Simulation summary

Calculations on NiPd2O5 (space group P-3) with r²SCAN+U+rVV10 (remark: the magnetic order is undecided) yield a magnetic moment of 0.67 μB per formula unit. Calculations on Rb2NpRu3O12 (space group P2) with r2SCAN yield a total spin moment of 0.9 μB per formula unit. Calculations on RbInH2 (space group I4/m) with r2SCAN yield a magnetic moment of 0.00 μB per formula unit. Calculations on NiPd3Cu4 (space group Im-3m) with r2SCAN yield a magnetic moment per formula unit of 0.83 μB. Calculations on SrTa2N4 (space group Pnma) with HSE06 yield a total magnetic moment of 0.00 μB/formula unit. With HSE06, we obtain for CaAgMg28Cr2O32 (space group Fmm2) (remark: the magnetic order is undecided) a net magnetic moment of 7.00 μB/formula unit. Calculations on CaCu4Zn (space group P-6m2) with r2SCAN yield a magnetic moment of 0.00 μB per formula unit. Calculations on Cu2SiO3 (space group P-3) with r2SCAN yield a total magnetic moment of 0.00 μB/formula unit. With MS-PBEl, we obtain for BaSrTiRuO6 (space group F-43m) (remark: another spin order may be lower) a total magnetic moment of 2.0 μB per formula unit. With HSE06, we obtain for RbMnAs (space group P4/nmm) a total spin moment per formula unit of 0.00 μB. With r2SCAN, we obtain for Sr2Ag2NiO2Se2 (space group I4/mmm) a total spin moment of 0.00 μB/formula unit. With rev-vdW-DF2, we obtain for PbSnI4 (space group P2/m) a total spin moment of 0.00 μB per formula unit. Calculations on Ta4MoSb4 (space group I4/m) with r2SCAN yield a net magnetic moment of 0.00 μB per formula unit. With r²SCAN+rVV10, we obtain for Cs2In4O7 (space group P-31m) a total spin moment per formula unit of 0.00 μB. Calculations on AgCdGaTe3 (space group Cm) with HSE06+D3 yield a total spin moment per formula unit of 0.00 μB. With rMS-RPBEl, we obtain for ScIr2Pb (space group Fm-3m) (remark: another spin order may be lower) a total spin moment of 0.82 μB/formula unit. With PBEsol, we obtain for Fe3Al2Ge (space group P-3m1) (remark: other calculations of this phase find no net moment) a magnetic moment of 0.99 μB per formula unit. With LDA, we obtain for Hf2VS2Se3Te (space group Cm) (remark: another spin order may be lower) a total spin moment per formula unit of 1.28 μB. With r2SCAN, we obtain for TiVPt6 (space group P4/mmm) a net magnetic moment of 1.65 μB per formula unit. With r²SCAN-L, we obtain for Ca4FePtO8 (space group Cmmm) (remark: another spin order may be lower) a magnetic moment per formula unit of 3.99 μB. Calculations on Ta2CoC MAX phase with r2SCAN yield a magnetic moment per formula unit of 0.00 μB. Calculations on Ni2Rh2O5 (space group P321) with r²SCAN+U yield a magnetic moment of 0.00 μB/formula unit. With r2SCAN, we obtain for V2O3F3 (space group P1) a total spin moment of 0.00 μB/formula unit. Calculations on VMo2Si6 (space group C222) with OFR2 yield a net magnetic moment of 0.00 μB per formula unit. Calculations on ScHfIrPtSb2 (space group R3m) with r²SCAN+rVV10 yield a total spin moment of 0.00 μB/formula unit. Calculations on Y2Cu3As4 (space group P4mm) with r²SCAN+rVV10 yield a net moment of 0.00 μB/formula unit. With r2SCAN, we obtain for Ni15AlSi4 (space group P4/mmm) a total magnetic moment of 1.74 μB/formula unit. Calculations on MnAu2 (space group I4/mmm) with r2SCAN (remark: the magnetic order is undecided) yield a magnetic moment of 4.22 μB/formula unit. With vdW-DF-cx, we obtain for Cu3Au-type MnPt3 a total spin moment per formula unit of 4.20 μB. With PBEsol, we obtain for Ni8Sb (space group I4/mmm) a total spin moment of 1.80 μB per formula unit. With r2SCAN, we obtain for Sc3MgNi4 (space group R-3m) a net magnetic moment of 0.00 μB per formula unit. Calculations on Ta3B2 (space group P4/mbm) with r2SCAN yield a magnetic moment of 0.00 μB per formula unit.